HfZrIr2As2 (P-4m2, No. 115) was studied in BEEF-vdW, where its unit-cell volume (6 atoms) equals 116.8 Å³ and its volume per atom equals 19.47 Å³.
In2Sn (C2/m, No. 12) was studied in PET-MAD-S 1.6 (machine-learned potential), where its unit-cell volume (Z = 4) equals 319.0 Å³.
rhombohedral Bi (R-3m) was studied in r2SCAN-L, where its unit-cell volume (hexagonal axes, 6 atoms) equals 225.4 Å³.
Within PET-OMat-S+D3(BJ) (machine-learned potential), indium selenoiodide (P3m1, No. 156) is found to have a unit-cell volume of 91.92 Å³ and a number of formula units Z of 1.
Within HISS, GaB4NP4 (R3m, No. 160) is found to have a unit-cell volume (hexagonal axes, Z = 3) of 354.3 Å³.
alpha-cobalt(II) iodide (P-3m1, No. 164) was studied in BEEF-vdW, where its unit-cell volume (3 atoms) equals 101.8 Å³ and its volume per atom equals 33.94 Å³.
RbWMo2S3 (P21/m) was studied in r2SCAN+rVV10, where its unit-cell volume equals 306.5 Å³ and its number of atoms in the cell equals 14.
CaAsO3 (R-3, No. 148) was studied in r2SCAN, where its unit-cell volume (hexagonal axes, 30 atoms) equals 345.7 Å³.
PbGe2Si3N8 (Pm, No. 6) was studied in PBEsol, where its unit-cell volume equals 169.5 Å³ and its number of formula units Z equals 1.
C7H5F2NO (P21, No. 4) was studied in r2SCAN+rVV10, where its unit-cell volume equals 307.2 Å³ and its number of formula units Z equals 2.
Within HSE06+D3, HfZr2Se5S (Cm, No. 8) is found to have a unit-cell volume of 456.7 Å³ and a number of atoms in the cell of 18.
NiPd3 (R-3m, No. 166) was studied in r2SCAN, where its unit-cell volume (hexagonal axes, Z = 3) equals 169.2 Å³.
TaMoN2 (Imm2, No. 44) was studied in SCAN, where its unit-cell volume (Z = 2) equals 82.97 Å³ and its volume per atom equals 10.37 Å³.
Within r2SCAN+D3(BJ), C12H8Br2AuN4 (P-1, No. 2) is found to have a unit-cell volume of 337.6 Å³ and a number of atoms in the cell of 27.
Within MACE-MPA-0 (machine-learned potential), Ruddlesden–Popper Sr3Ti2O7 is found to have a unit-cell volume (Z = 2) of 318.7 Å³.
RbLiCdF6 (P312, No. 149) was studied in HSE06, where its unit-cell volume (9 atoms) equals 156.2 Å³.
ZrMoSi (P-62m) was studied in PBEsol, where its unit-cell volume equals 148.0 Å³, its number of formula units Z equals 3 and its volume per atom equals 16.44 Å³.
Within optPBE-vdW, iron diboride (Pmmn, No. 59) is found to have a unit-cell volume (Z = 2) of 46.66 Å³ and a volume per atom of 7.777 Å³.
Within PET-OMat-S (machine-learned potential), AgHgInS3 (Cm) is found to have a unit-cell volume of 310.1 Å³ and a number of atoms in the cell of 12.
CsLiTeBr6 (P312, No. 149) was studied in PBEsol, where its unit-cell volume (9 atoms) equals 341.5 Å³.
Within LDA, Pb2MgSnTe4 (R3m, No. 160) is found to have a unit-cell volume (hexagonal axes) of 725.1 Å³ and a number of formula units Z of 3.
Within r2SCAN+rVV10, FeOI (P2/c, No. 13) is found to have a unit-cell volume (Z = 2) of 122.1 Å³.
Within r2SCAN, BaCuAgO2 (C2/c, No. 15) is found to have a unit-cell volume (Z = 4) of 349.5 Å³.
Within r2SCAN+rVV10, PbNd2Si2Se8 (C2/c, No. 15) is found to have a unit-cell volume of 1389 Å³ and a number of formula units Z of 4.